First-principles data

Compound; Symmetry; Method; Hyperbolic bandwidth [eV]; Average imaginary part of the interband relative permittivity (800–2500 nm)
Co8Si; I4/mmm; r²SCAN; 0.00; 50
CeCo₂Si₂; I4/mmm; r²SCAN; 0.00; 30
ZrTa₅Mo₆; Immm; r²SCAN; 0.00; 33
CaYPd₂; P4/mmm; r²SCAN; 0.00; 21
Y₂Ni₁₂P₇; P-3; r²SCAN; 0.00; 37
Ni₂AuAl; Pmmn; r²SCAN; 0.00; 33
RhZn₂Ga; P6₃/mmc; r²SCAN; 0.00; 24
Sr₂RhCuAl₄; Amm2; r²SCAN; 0.00; 36